Task: estimate the derived from r²SCAN and from the RPA on the volume (on r²SCAN's orbitals) result for Ga3ZnSb4 (I-42m).
Answer: contraction due to the RPA correction 2.0 %